{"compound": "pyrochlore Y2Ge2O7", "space_group": "Fd-3m", "system": "temperature: 300, mass of: Y, mass: 22.0", "method": "Boltzmann equation in r2SCAN, with Y's mass set to 22", "average lattice thermal conductivity at 300 K (BTE, r2SCAN) with the atomic mass of one element changed [W/m-K]": 8.50, "lattice thermal conductivity along the most conductive direction at 300 K (BTE, r2SCAN, atomic mass of one element changed) [W/m-K]": 8.50, "smallest principal component of the lattice thermal conductivity tensor at 300 K from the Boltzmann transport equation with r²SCAN and a modified mass for one element [W/m-K]": 8.50, "lattice thermal conductivity anisotropy κ_max/κ_min at 300 K with one element's mass changed (BTE, r2SCAN)": 1.00, "isotopically pure average lattice thermal conductivity at 300 K (r2SCAN, BTE, one element's mass changed) [W/m-K]": 8.58, "average frequency-normalised phonon broadening at 300 K from Boltzmann transport in r2SCAN with a modified mass for one element [%]": 1.93}
{"compound": "Al2 Ge1 N4 Zn1", "space_group": "Pmn2_1", "system": "temperature: 300, mass of: Al, mass: 69.0", "method": "Boltzmann equation in r2SCAN, with Al's mass set to 69", "average lattice thermal conductivity at 300 K (BTE, r2SCAN) with the atomic mass of one element changed [W/m-K]": 95.00, "lattice thermal conductivity along the most conductive direction at 300 K (BTE, r2SCAN, atomic mass of one element changed) [W/m-K]": 101.88, "smallest principal component of the lattice thermal conductivity tensor at 300 K from the Boltzmann transport equation with r²SCAN and a modified mass for one element [W/m-K]": 91.34, "lattice thermal conductivity anisotropy κ_max/κ_min at 300 K with one element's mass changed (BTE, r2SCAN)": 1.12, "isotopically pure average lattice thermal conductivity at 300 K (r2SCAN, BTE, one element's mass changed) [W/m-K]": 101.97, "average frequency-normalised phonon broadening at 300 K from Boltzmann transport in r2SCAN with a modified mass for one element [%]": 0.44}